Calculated properties

- triclinic VPt2Sb3 (P1): r2SCAN+rVV10 net moment per formula unit 0.03 μB
- trigonal RaSr7Ta32O88 (P312): DFT-r2SCAN net moment per formula unit 0.00 μB
- monoclinic Mg2Pt2TiMnO8 (C2/m): DFT-PBEsol (remark: another spin order may be lower) net moment per formula unit 4.16 μB
- VOs (Pm-3m): DFT-r2SCAN net moment per formula unit 0.7 μB